First-principles data

With DFT (r2SCAN), we obtain for Ru2ScSi2 (space group #139) a cell volume V of 156.7 Å³ and a number of atoms in the cell of 10.
Calculations on Cu4ZrHfMg2 (space group #123) with DFT-LDA yield a cell volume V of 120.4 Å³ and a number of atoms in the cell of 8.
With DFT (r2SCAN), we obtain for Ge2Sb2S5 (space group #164) a cell volume V (Z = 1) of 218.3 Å³ and a volume per atom of 24.26 Å³.
Calculations on HgCu2SiSSe3 (space group #8) with PBEsol+U yield a cell volume V (Z = 2) of 340.1 Å³ and a volume per atom of 21.26 Å³.
Calculations on Pt5FeMn3Zr (space group #6) with DFT (r2SCAN) yield a cell volume V of 153.0 Å³ and a number of atoms in the cell of 10.
With DFT (r2SCAN), we obtain for BaCsP (space group #129) a cell volume V of 258.2 Å³ and a number of atoms in the cell of 6.
With SevenNet-l3i5+D3(BJ) (machine-learned potential), we obtain for In4TeSeS2 (space group #156) a cell volume V (8 atoms) of 237.4 Å³.
With DFT (r2SCAN), we obtain for SnZnCa (space group #186) a cell volume V of 141.4 Å³, a number of atoms in the cell of 6 and a volume per atom of 23.57 Å³.
With DFT (PBE), we obtain for CuSrP (space group #194) a cell volume V (6 atoms) of 126.6 Å³ and a volume per atom of 21.09 Å³.
With GFN1-xTB (tight binding), we obtain for TiS3 (space group #63) (remark: doubtful: it relaxed to a cell whose proportions differ from the given one's by over 8%) a cell volume V (16 atoms) of 259.4 Å³.
Calculations on In4NAs3 (space group #25) with DFT (PBEsol) yield a cell volume V (Z = 1) of 194.9 Å³.
Calculations on CsUSeS (space group R3m) with r2SCAN+rVV10 yield a cell volume V (hexagonal axes) of 380.9 Å³ and a number of formula units Z of 3.
Calculations on Ru2BaSiP (space group #107) with mBEEF yield a cell volume V of 201.5 Å³ and a number of formula units Z of 2.
With PBE+D3(BJ), we obtain for BiPTe (space group #156) a cell volume V (Z = 3) of 241.6 Å³ and a volume per atom of 26.85 Å³.
Calculations on TiCaCl5 (space group #15) with r2SCAN+D3(BJ) yield a cell volume V of 725.6 Å³, a number of atoms in the cell of 28 and a volume per atom of 25.91 Å³.
With SevenNet-l3i5 (machine-learned potential), we obtain for TaTi3N (space group #221) a cell volume V of 72.88 Å³ and a number of formula units Z of 1.
Calculations on Hg2Cd3S5 (space group #119) with hybrid DFT (HSE06) yield a cell volume V of 513.6 Å³ and a number of formula units Z of 2.
With r2SCAN+rVV10, we obtain for Al3PAs2 (space group #119) a cell volume V of 263.0 Å³ and a number of formula units Z of 2.
Calculations on NiMn2Fe (space group #123) with DFT (r2SCAN) yield a cell volume V (4 atoms) of 40.93 Å³ and a volume per atom of 10.23 Å³.
With DFT (r2SCAN), we obtain for FeAl (space group Pm-3m) a cell volume V (2 atoms) of 25.30 Å³ and a volume per atom of 12.65 Å³.
With r2SCAN+D3(BJ)-ATM, we obtain for PtRu (space group #129) a cell volume V (Z = 2) of 57.23 Å³.
With DFT (PBEsol), we obtain for NbWTa3C5 (space group #44) a cell volume V (Z = 2) of 216.5 Å³.
Calculations on C4H8N4O2 (space group #2) with r2SCAN+rVV10 yield a cell volume V of 306.4 Å³, a number of atoms in the cell of 36 and a volume per atom of 8.510 Å³.
With DFT-LDA, we obtain for AlGaN2 (space group C2/m) a cell volume V of 235.4 Å³ and a number of formula units Z of 4.